Calculated properties

DFT (r2SCAN) gives AuMn<sub>3</sub>N (Pm-3m) a crystal density of 9.63 g cm⁻³, a decomposition energy ΔE$_{d}$ (compound minus competing phases) of -39 meV/atom, a cohesion energy of 4.08 eV/atom and a N(E$_{F}$) of 0.27 per eV per atom.
DFT (r2SCAN) gives Cs$_{2}$As$_{3}$ (Fmmm) a crystal density of 4.02 g cm⁻³, a decomposition energy ΔE$_{d}$ (compound minus competing phases) of -39 meV/atom and a cohesion energy of 2.59 eV/atom.
DFT (r2SCAN) gives Sc$_{2}$Rh$_{3}$Ge$_{5}$ (Cmc2$_{1}$) a crystal density of 7.70 g cm⁻³, a decomposition energy ΔE$_{d}$ (compound minus competing phases) of 43 meV/atom, a cohesion energy of 5.10 eV/atom and a N(E$_{F}$) of 0.35 per eV per atom.
DFT (r2SCAN) predicts that Be<sub>2</sub>Rh<sub>2</sub>U (P4/nmm) has a crystal density of 10.43 g cm⁻³, a decomposition energy ΔE$_{d}$ (compound minus competing phases) of 131 meV/atom, a cohesion energy of 5.27 eV/atom and a N(E$_{F}$) of 0.66 per eV per atom.